crystal; space group; case; method; remark; result
Ag2 In1 Y1; P6_3/mmc; -; r2SCAN; -; ρλ along the worst axis 18.0 ×10⁻¹⁶ Ω m²
Rh8 Ru1; I4/mmm; +2% biaxial strain in the (001) plane; MS2; -; N(E) within ~0.2 eV of EF 1.058 states/eV per atom
Hf3 Te4; P6_3/m; -; r²SCAN+rVV10; -; "average Bader volume of Hf 15.7 Å^3; average Bader volume of Te 36.0 Å^3"
Br8 In1 Na1 Sn2; P2/m; -; r²SCAN+rVV10 shifted to the HSE06 gap; -; "static refractive index n(0) 2.18; ion-clamped dielectric constant 4.76; refractive index n (λ = 589 nm) 2.38; double refraction at long wavelengths 0.048; 589 nm birefringence 0.118; energy at which direct absorption first reaches 1 per micrometre 2.42 eV"
Ga1 In1 Se2 Te2 Zn1; C2; -; r²SCAN+SOC; -; "number density of carriers of each sign without doping at 600 K 1.5e+14 cm⁻³; number density of carriers of each sign without doping at 900 K 1.8e+16 cm⁻³"
Sc8GaS4; I4/m; -; r2SCAN; -; "CIELAB lightness L* 72; CIELAB red-green coordinate a* 3; b* (CIELAB color) 3; chroma (C*ab) 4"
Cu3 Ge1 O4; I-42m; -; r²SCAN+U; -; "Cu-3d N(EF) per eV per Cu atom 0.35; Ge-4s N(EF) per eV per Ge atom 0.003; Ge-4p N(EF) per eV per Ge atom 0.007; O-2p N(EF) per eV per O atom 0.094"
ordered Al0.75Ga0.25O; C2; -; PBEsol; -; "threshold energy for strong absorption (10 per micrometer) 2.530 eV; spectral reflectance at 589 nm 17.82 %; refractive index n (λ = 589 nm) 2.461; optical constant k at λ = 589 nm 0.000; refractive index n (λ = 193 nm) 2.106; optical constant k at λ = 193 nm 0.803"
As2 Ca2 Mg2 O1; I4/mmm; at 600 K; r2SCAN; -; "lattice thermal conductivity κL of an individual 100 nm crystallite along the a axis 3.7 W m⁻¹ K⁻¹; κL along b in a single 100 nm grain 3.7 W m⁻¹ K⁻¹; lattice thermal conductivity along the c axis within a single 100 nm grain 1.8 W m⁻¹ K⁻¹"
monoclinic ZrO2; P21/c; Si on Zr's site; r²SCAN with HSE06 band edges; further charges may be stable; "acceptor ionization energy (0/-1) 4.56 eV; charge-state transition level (0/-1) under the CBM 0.65 eV; charge-state transition level (-1/-2) referenced to the VBM 4.88 eV; charge-state transition level (-1/-2) under the CBM 0.33 eV"
TlErS2 (0001) on a Nb2Se9 (010) substrate; -; -; r²SCAN+rVV10; -; "work of separation W_sep 0.33 J m-2; shortest interfacial contact distance 3.16 Å; interface dipole potential step ΔV -1.04 eV"
Mg3CdTe4; P-4m2; -; r²SCAN+rVV10; -; VB1–VB2 splitting 0.00 eV